DFT results

We ran r2SCAN meta-GGA on the Pb 4f core level of β-lead(II) oxide (space group Pbcm) (reference: lead, in space group 225) and found that its binding energy below the valence band edge is 136.21 eV, its shift in binding energy is -0.69 eV, its initial-state contribution to the binding energy shift is -2.03 eV and its screening contribution to ΔEB is 1.34 eV. When AgV2Te4 (space group I41/amd) is calculated with r²SCAN+rVV10 (remark: metallic, and in good metals electrons carry most of the heat), the K/G is 5.41, the longitudinal wave velocity is 3.37 km/s, the shear-wave speed cs is 1.30 km/s, the mean acoustic wave velocity is 1.47 km/s, the Debye temp. is 146 K and the κL,min is 0.37 W/mK. When C on O's site next to Ge on Zr's site in monoclinic ZrO2 (space group P21/c) is calculated with PBE0 (remark: some electrons of C_O–Ge_Zr(-4) may be the host's own), the trap level Et − Ev (2-/4-) is 5.23 eV. When Ca2H3Cl (space group P-3m1) is calculated with r2SCAN meta-GGA, the conduction-band effective mass is 0.64 mₑ. We ran r²SCAN+SOC on Ba3SiO (space group Imma) (remark: The undoped crystal's own electrons and holes change the coefficient by 10 μV/K or more up to 10¹⁸ per cm³ at 300 K, up to 10¹⁹ at 600 K and up to 10²⁰ at 900 K, and the second set's often at heavier doping and lower temperature too. Those values hang on the gap, and on giving electrons and holes the same relaxation time. r2SCAN usually makes a gap too narrow. HSE06 gives these bands a gap of 0.34 eV) and found that its σ/τ (undoped, 300 K) is 0.021 ×10¹⁸ per Ω m s, its σ/τ (undoped, 600 K) is 0.45 ×10¹⁸ per Ω m s and its σ/τ (undoped, 900 K) is 1.8 ×10¹⁸ per Ω m s. We ran DFT (PBEsol) on Mg2CdZn3O6 (space group P3m1) (biaxially strained by +1.6% in the (10-10) plane, cell otherwise fixed) (remark: doubtful) and found that its static dielectric constant κ is 24.0. We ran r²SCAN+rVV10 on R-3c LaAlO3(10-14) on I-42d CuGaSe2(110) and found that its W_sep is 1.34 J/m2, its minimum distance across the interface d_min is 1.87 Å and its interface dipole potential step ΔV is -1.56 eV. When InPS4 (space group I-4) (calculated at 300 K) is calculated with r2SCAN meta-GGA, the lattice thermal conductivity along the a axis is 3.5 W/mK, the phonon thermal conductivity along b is 3.5 W/mK and the LTC along the c-axis is 4.5 W/mK. When Y3AgIn2 (space group P4/mmm) is calculated with r2SCAN meta-GGA, the G is 31.5 GPa, the Young's modulus E is 81.5 GPa, the Poisson ratio is 0.29, the ρ_calc is 6.51 g/cm3, the K is 65.4 GPa and the AU is 0.92. We ran r²SCAN+rVV10 on calcium selenogallate (CaGa2Se4) (space group Cccm) and found that its closest Ga–Se contact distance is 2.39 Å and its closest Ca–Se contact distance is 3.12 Å. We ran r2SCAN meta-GGA on Cs2Rb3F6 (space group C2/m) and found that its N(EF) is 1.00 per eV per atom. When Sr2LuNbO6 double perovskite is calculated with r2SCAN meta-GGA, the mean Bader atomic volume of strontium is 16.4 Å³, the mean Bader atomic volume of lutetium is 11.5 Å³, the mean Bader atomic volume of niobium is 8.8 Å³ and the mean Bader atomic volume of oxygen is 14.1 Å³.